DFT results

| compound | symmetry | method | result |
|---|---|---|---|
| Mg2Y2Cu2As3P | Cm | r²SCAN+D3(BJ)-ATM | conventional cell volume 396.5 Å³; number of atoms in the cell 20 |
| Cu4Zn3 | Immm | GGA-PBEsol | conventional cell volume 170.1 Å³; number of formula units Z 2; volume per atom 12.15 Å³ |
| Y2ReAl3 | R-3m | r²SCAN | conventional cell volume (hexagonal axes) 348.7 Å³; number of formula units Z 3; volume per atom 19.37 Å³ |
| YbAgGe | P-62m | HSE06+D3 | conventional cell volume 180.5 Å³; number of atoms in the cell 9 |
| ZnCd3Se4 | Amm2 | Stillinger-Weber (force field) | conventional cell volume 461.8 Å³; number of atoms in the cell 16 |
| TiRu3C | Pm-3m | r²SCAN | conventional cell volume 64.00 Å³; number of formula units Z 1; volume per atom 12.80 Å³ |
| RuIrNiAl | R3m | SevenNet-l3i5 (machine-learned potential) | conventional cell volume (hexagonal axes, 24 atoms) 322.2 Å³ |
| L12 Pd3Mn | - | GGA-PBEsol | conventional cell volume (4 atoms) 57.43 Å³; volume per atom 14.36 Å³ |